| formula | space group | theory | cell volume V [Å³] | number of formula units Z | volume per atom [Å³] |
|---|---|---|---|---|---|
| ZrNb₂Si₆ | C222, orthorhombic | MS1 | 272.6 | 2 | 15.14 |
| Nb5Mo3 | P4/mmm | HISS | 134.1 | 1 | 16.77 |